| crystal | space group | functional | calculated mBJ band gap indirectness (E_dir − Eg) [eV] |
|---|---|---|---|
| rutile PtO2 | P42/mnm | mBJ | 0.00 |